First-principles data

[r²SCAN] Ag7Sr3Sb4 (space group C2/m): DOS at E_F = 0.13 per eV per atom
[r2SCAN+rVV10] Fm-3m TiN(100) on I4/mmm Sr2TiO4(001): closest atomic contact across the interface = 1.91 Å, dipole potential step across the interface = 1.36 eV